DFT results

r2SCAN meta-GGA run on LaRhGa2Al4 (P4/mmm, no. 123) finished: elastic constant (C11) = 187 GPa, elastic constant (C12) = 48.0 GPa, elastic constant (C13) = 61.3 GPa, elastic constant (C33) = 173 GPa, elastic constant (C44) = 66.6 GPa, elastic constant (C66) = 58.3 GPa
r²SCAN+U run on AlWO4 (Cmmm), (010) surface, ending in O over AlWO2 finished: moment within spheres of topmost atoms (W) = 0.39 μB
r²SCAN+rVV10 with HSE06 band edges run on ordered In0.5Al0.5Sb (P-4m2, no. 115), vacancy on the Al sublattice, at the defect's most favorable μ limit (remark: further charges may be stable) finished: formation energy with Fermi level in mid gap = 1.87 eV
SG4 run on Hf3ZrCN2 (I4mm, no. 107) finished: formation energy = -1.39 eV per atom
r2SCAN meta-GGA run on MoIr3 (P6_3/mmc, no. 194), (10-10)-oriented surface, 2 Ir termination above MoIr finished: work function = 5.19 eV
r²SCAN+U run on Fe11O16 (Imma, no. 74) finished: density = 4.85 g/cm³, energy above competing phases = 58 meV/atom
r2SCAN meta-GGA run on Ni6Zn5Ge (Immm) finished: mean Bader charge (Ni) = -0.22 e, mean Bader charge (Zn) = 0.25 e, mean Bader charge (Ge) = 0.05 e
HSE06 hybrid DFT run on CsH2PO2 (Pnma, no. 62) finished: computed least direct gap = 6.84 eV
HSE06 hybrid DFT run on Na2TiSnCl8 (P2/m, no. 10) finished: computed band gap = 0.91 eV
r²SCAN shifted to the HSE06 gap run on Rb3PuO4 (P2/c, no. 13) finished: refractive index at long wavelengths = 1.84, electronic permittivity = 3.38, refractive index at 589 nm = 1.89, birefringence at long wavelengths = 0.132, birefringence at 589 nm = 0.156, Abbe number = 17
HSE06+D3 run on Hg4ZnSe5 (R3m) finished: volume = 26.9 Å³ per atom
r2SCAN meta-GGA run on BaY(PO4)2 (C2/m, no. 12) finished: field gradient Vzz (Ba) = 12.9 ×10²¹ V/m², field gradient's asymmetry (Ba) = 0.37, quadrupole coupling size (Ba) = 73.8 MHz, highest NQR line (Ba) = 37.7 MHz, field gradient Vzz (Y) = -6.64 ×10²¹ V/m², field gradient's asymmetry (Y) = 0.40
TASK run on Ag2ZnSiO4 (Pc, no. 7) finished: computed excess of the least direct gap over the band gap in TASK = 0.09 eV
r2SCAN meta-GGA run on ZrRu4Al3 (P4/mmm, no. 123) finished: states at the Fermi level = 0.73 per eV per atom
r2SCAN meta-GGA run on RbScO2 (P6_3/mmc, no. 194) finished: electron density of states mass = 1.6 m_e, effective density of conduction states at 300 K = 4.9e+19 per cm³, distance to the next conduction band = 0.43 eV, hole mass = 3.1 m_e, hole density of states mass = 10 m_e, effective density of valence states at 300 K = 8.3e+20 per cm³
r2SCAN meta-GGA run on HfTiPd2Cu2In2 (P-4m2, no. 115) finished: unscreened plasma energy of free electrons = 3.60 eV, least unscreened plasma energy over polarisations = 3.50 eV, lowest plasmon = 13.27 eV, sunlight absorbed by an opaque piece = 49 %, daylight through a 10 nm film = 32 %, width of hyperbolic range = 0.00 eV
HSE06 hybrid DFT run on MgTi3O6, (11-20)-oriented slab, thickness: approx. 8 Å, indexing: ordered cell, substitution: C for outermost O finished: computed smallest direct gap = 1.085 eV
r2SCAN meta-GGA run on TiRhZn2 (Pmmn, no. 59) finished: elastic constant (C11) = 293 GPa, elastic constant (C12) = 124 GPa, elastic constant (C13) = 84.3 GPa, elastic constant (C22) = 208 GPa, elastic constant (C23) = 124 GPa, elastic constant (C33) = 229 GPa
HSE06 hybrid DFT run on Cd4ZnSe5 (R3m) finished: computed least direct gap = 1.54 eV, computed band gap with spin-orbit coupling = 1.40 eV
r2SCAN meta-GGA run on NbMo3B4 (Amm2) finished: states at the Fermi level per eV per atom of its element (Nb 4d) = 0.46, states at the Fermi level per eV per atom of its element (Mo 4d) = 0.73, states at the Fermi level per eV per atom of its element (B 2p) = 0.084
r²SCAN+rVV10 run on La3AsTe2 (C2/m, no. 12) finished: resistivity times mean free path along worst axis = 29.0 ×10⁻¹⁶ Ω m²
GGA-PBEsol run on In2Al5Sb4As3 (R3m, no. 160), under 3 GPa finished: lowest optical phonon at the zone centre (negative if imaginary) = 24.96 cm⁻¹
r2SCAN meta-GGA run on IrZn (P-6m2, no. 187) finished: reflectance (450 nm) = 56 %, reflectance (550 nm) = 60 %, reflectance (633 nm) = 52 %, reflectance (650 nm) = 50 %
r²SCAN+rVV10 run on Cs2Pt2In (Immm) finished: shear modulus = 17 GPa, Young's modulus = 45 GPa
r2SCAN meta-GGA run on PtAg3 (Pm-3m, no. 221), at 300 kelvin finished: cubic forces at classical thermal displacements percent of harmonic = 21, four phonon percent of heat carrying phonons scattering = 12, tunnelling percent of conductivity = 5
r²SCAN+rVV10 run on P3221 SiO2(10-10) on P63mc ZnO(10-10) finished: shortest distance across = 1.64 Å
r²SCAN+rVV10 run on C14H8S2 (P2_1/c, no. 14) finished: elastic constant (C44) = 8.2 GPa, elastic constant (C55) = 3.1 GPa, elastic constant (C66) = 8.9 GPa, elastic constant (C15) = 6.4 GPa, elastic constant (C25) = -1.0 GPa, elastic constant (C35) = -1.0 GPa
EV93 run on KAgHfF6 (P312, no. 149) finished: mean electronic relative permittivity = 2.054, long-wavelength refractive index (mean over directions) = 1.433, birefringence (extraordinary less ordinary index) = -0.064
r2SCAN meta-GGA run on Rb2AlH2F3 (Cmmm, no. 65) finished: volume = 18.0 Å³ per atom
DFT-LDA run on PCl3 (P6_3, no. 173), under 0.5 GPa finished: volume = 24.3 Å³ per atom
r2SCAN meta-GGA run on Nb4Mo2C3As3 (C2/c) finished: electrons per atom (filled shells, As 4s) = 1.5, band centre from the Fermi level (filled shells, As 4s) = -12.05 eV, electrons per atom (filled shells, As 4p) = 3.5, band centre from the Fermi level (filled shells, As 4p) = -4.19 eV
AMSET without the carriers' screening of phonons (r²SCAN's bands fitted to HSE06's, with spin-orbit coupling) run on InGa2Te3 (C2/m) finished: share of polar phonons in the pure crystal's scattering of electrons at 900 K = 86 %, ratio of the best axis's peak power factor with electrons at 900 K by AMSET to the worst axis's at that doping = 2.7, peak power factor with electrons at 900 K by AMSET along the best axis = 25.7 μW/(cm K²), conductivity with 10¹⁹ electrons per cm³ at 900 K by AMSET = 32 S/cm, mobility with 10¹⁹ electrons per cm³ at 900 K by AMSET = 20 cm²/(V s)